With PBE, we obtain for CuAlO2 in I-42d a unit cell volume of 182.4 Å³ and a number of formula units Z of 4.
Calculations on monoclinic Al8P3As4Sb in No. 6 with HSE06 yield a cell volume V of 363.4 Å³ and a number of formula units Z of 1.
Calculations on orthorhombic Ge5Si4C in No. 44 with MACE-MPA-0 (machine-learned potential) yield a volume of the conventional unit cell of 390.0 Å³ and a number of formula units Z of 2.
With HSE06, we obtain for tetragonal AgMn2SbTe4 in No. 121 (remark: not the ground state) a unit cell volume of 559.1 Å³ and a number of formula units Z of 2.
Calculations on trigonal Hg3S2Se in No. 164 with PET-OMAD-S (machine-learned potential) yield a volume of the conventional unit cell of 126.3 Å³, a number of formula units Z of 1 and a volume per atom of 21.05 Å³.
With OFR2, we obtain for monoclinic Pt8AlGe7 in No. 6 a conventional cell volume (16 atoms) of 257.4 Å³.
Calculations on orthorhombic Y2Ge in No. 74 with r2SCAN yield a cell volume V (Z = 52) of 4093 Å³.
With PBEsol, we obtain for cubic ErCuSn in No. 216 a unit-cell volume of 261.6 Å³ and a number of atoms in the cell of 12.
With sX-LDA, we obtain for B2CTe in I-42d a unit-cell volume of 177.8 Å³, a number of formula units Z of 4 and a volume per atom of 11.11 Å³.
Calculations on GeP in R3m with r2SCAN+rVV10 yield a volume of the unit cell (hexagonal axes, 12 atoms) of 262.9 Å³ and a volume per atom of 21.91 Å³.
With r2SCAN, we obtain for monoclinic BaAs2P in No. 12 a unit cell volume of 435.3 Å³ and a number of formula units Z of 4.
Calculations on rhombohedral Ag2TeI6 in No. 148 with r2SCAN+rVV10+SOC yield a volume of the unit cell (hexagonal axes, Z = 3) of 956.9 Å³.
Calculations on orthorhombic NbInPb in No. 63 with PET-OMAD-S (machine-learned potential) yield a volume of the conventional unit cell (12 atoms) of 258.7 Å³ and a volume per atom of 21.56 Å³.
Calculations on tetragonal Ni2CrSe4 in No. 111 with r2SCAN+rVV10 yield a cell volume V (Z = 1) of 147.9 Å³.
Calculations on hexagonal NbMoSe4 in No. 187 with rev-vdW-DF2 yield a unit cell volume (6 atoms) of 127.6 Å³.
With vdW-DF3-opt1, we obtain for tetragonal Mg2Cd3ZnTe6 in No. 115 a cell volume of 392.8 Å³ and a number of formula units Z of 1.